First-principles data

At the r2SCAN level, Cu2Al2Si3P7 (space group P1) shows a ρ of 3.09 g/cm3, a decomposition energy ΔE_d (compound minus competing phases) of 31 meV atom⁻¹, a crystal binding energy relative to isolated atoms of 4.14 eV per atom and a total DOS at the Fermi energy of 0.38 per eV per atom.
According to r2SCAN, trigonal ZrSiC₂ (space group P3m1) (uniaxial [11-20] strain of +1.2%) has an a of 3.384 angstrom, a c of 5.381 angstrom, a ρ of 4.429 g/cm3, a ⟨d_NN⟩ of 1.951 angstrom, a shortest center-to-vertex distance in the Si coordination polyhedron of 1.850 angstrom and a longest Si–X distance (X = first-shell neighbor) of 2.032 angstrom.
At the PBEsol level, KTaO3 (space group Pm-3m) (at 15 GPa) shows a lowest zone-center optical phonon frequency (negative if imaginary) of 133.2 1/cm.
According to r²SCAN+rVV10, orthorhombic HgPtC₂N₂ (space group Pmn2₁) has a ρ of 7.68 g/cm3, a decomposition energy ΔE_d (compound minus competing phases) of 448 meV atom⁻¹ and a crystal binding energy relative to isolated atoms of 4.91 eV per atom.
At the PBEsol level, trigonal Ti₂HfN₃ (space group P-3m1) shows a lowest zone-center optical phonon frequency (negative if imaginary) of 146.5 1/cm, a basal-plane ρ_e-ph at 300 K of 18.82 μΩ-cm, a phonon-limited resistivity along the c axis at 300 K of 17.22 μΩ-cm, an electron-phonon coupling parameter of 0.652 and an electronic mean free path at T = 300 K of 4.572 nm.
According to isotropic Eliashberg theory in PBEsol, ZrAs (space group Fm-3m) has a superconducting critical temperature T_c from the isotropic Eliashberg equations of 5.3 K.
According to HSE06 with spin-orbit coupling, trigonal Sn₂Cu₂ThSr (space group P-3m1) has a HSE06+SOC band gap of 0.00 eV, an E_inv (HSE06, negative for inverted bands) of -0.30 eV and a topological gap (HSE06) of 0.00 eV.
According to LDA, tetragonal TaGe₃ (space group I4/mmm) has an average volume per atom of 16.6 Å^3/atom.
According to r2SCAN, orthorhombic SbPO₄ (space group Fddd) has a total magnetic moment per atom of 0.00 μ_B/atom.
At the r2SCAN level, perovskite CeSrO₃ (remark: or more) shows an electron effective mass of 50.00 m_0.
At the r2SCAN level, orthorhombic AlNa₃As₂ (space group Ibam) shows an ε_inf of 6.43.
According to r²SCAN+U+rVV10, Fe(SO4)F (space group C2/c) has a total magnetic moment per atom of 0.00 μ_B/atom.